DFT results

hexagonal Nb₂MoN₃ (P6̄m2, no. 187), neutral missing Mo atom, vs. pure elements, 48 atoms/cell / r²SCAN / formation energy E_f -0.88 eV
Pb2Ti3O8 (C2/m), neutral O vacancy, O-rich / r2SCAN+rVV10 / formation energy E_f 4.95 eV
trigonal BaLaPd₂As₂ (P3̄m1, no. 164), neutral Pd-on-As antisite defect, vs. pure elements, 24 atoms/cell / PET-OMAD-S (machine-learned potential) / formation energy E_f 1.75 eV
tetragonal Nb₂WCrC₂ (P4mm, no. 99), neutral missing C atom (next to 1 Cr and 5 Nb), vs. pure elements, 24 atoms/cell / HSE (remark: doubtful: it includes the strain energy of another functional's geometry) / formation energy E_f 0.98 eV